DFT results

Pd₂Cl₅F₃ in Cm, #8 was studied in r²SCAN+SOC, where its unit cell volume (Z = 2) equals 386.1 Å³ and its volume per atom equals 19.31 Å³.
Within vdW-DF2, W4Mo in P-1 is found to have a cell volume of 84.89 Å³ and a number of atoms in the cell of 5.
Sm₅Ru₂O₁₂ in C2/m, #12 was studied in DFT (r2SCAN), where its unit cell volume (Z = 2) equals 530.1 Å³.
MgPtPdAl in F4̄3m, #216 was studied in EAM (force field), where its volume of the unit cell equals 272.1 Å³ and its number of atoms in the cell equals 16.
BaSrFeTaO₆ in F4̄3m, #216 was studied in hybrid DFT (HSE06) (remark: not the ground state), where its cell volume (40 atoms) equals 516.6 Å³ and its volume per atom equals 12.92 Å³.
Within rev-vdW-DF2, RhAsSe₃ in R3̄, #148 is found to have a conventional cell volume (hexagonal axes, Z = 6) of 680.4 Å³ and a volume per atom of 22.68 Å³.
Within DFT (PBEsol), Pb2TiMoO6 in I4/m is found to have a volume of the unit cell (20 atoms) of 245.8 Å³.
Within DFT (PBE), Tl₄V₂O₇ in P3̄m1, #164 is found to have a conventional cell volume of 253.0 Å³, a number of atoms in the cell of 13 and a volume per atom of 19.46 Å³.
Within PET-OMat-S (machine-learned potential), TiGeSi in Fdd2, #43 is found to have a volume of the conventional unit cell of 364.0 Å³ and a number of atoms in the cell of 24.
Ni2AuF6 in P21/c was studied in r²SCAN+U, where its unit cell volume (18 atoms) equals 224.6 Å³.
Within DFT (r2SCAN), Sr₂CaZnGaAsO₄ in P4/nmm, #129 is found to have a volume of the conventional unit cell (20 atoms) of 310.0 Å³.
Ru₂NiCu in R3̄m, #166 was studied in DFT (PBEsol), where its unit-cell volume (hexagonal axes, Z = 3) equals 147.8 Å³.
Within DFT (r2SCAN), B1 LiCl is found to have a volume of the conventional unit cell of 133.6 Å³ and a number of atoms in the cell of 8.
Within r²SCAN+rVV10, GeSe₃ in P2₁/c, #14 is found to have a unit cell volume of 441.3 Å³ and a number of formula units Z of 4.
Within DFT (r2SCAN), IrPt₃ in Pm3̄m, #221 is found to have a volume of the unit cell of 60.03 Å³ and a number of formula units Z of 1.
Within DFT (PBEsol), Ba₄LaO₅ in I4, #79 is found to have a volume of the conventional unit cell (Z = 2) of 393.0 Å³.
NaInSe₂ in R3̄m, #166 was studied in r²SCAN+rVV10, where its volume of the conventional unit cell (hexagonal axes, Z = 3) equals 283.3 Å³ and its volume per atom equals 23.61 Å³.
Ni₉GaB₈ in Cmcm, #63 was studied in revTPSS, where its cell volume equals 603.4 Å³ and its number of formula units Z equals 4.
Within r²SCAN+rVV10, CeCBr in C2/m, #12 is found to have a conventional cell volume (12 atoms) of 283.3 Å³.
AgCoAsCl in R3m, #160 was studied in MACE-MPA-0 (machine-learned potential), where its conventional cell volume (hexagonal axes, Z = 3) equals 219.7 Å³ and its volume per atom equals 18.31 Å³.
Ni2Cu2Al in I4/mmm was studied in DFT (r2SCAN), where its unit-cell volume (Z = 2) equals 113.1 Å³ and its volume per atom equals 11.31 Å³.
BeGa₂₃Nb₅PO₄₈ in P1, #1 was studied in DFT (r2SCAN), where its unit cell volume (78 atoms) equals 870.5 Å³.
Within r²SCANh, In₈Ga₆AlMoF₃₂ in P2/m, #10 is found to have a unit cell volume (Z = 1) of 762.7 Å³.
Within DFT (LDA), HgZnSeTe in P3m1 is found to have a cell volume of 108.7 Å³ and a number of atoms in the cell of 4.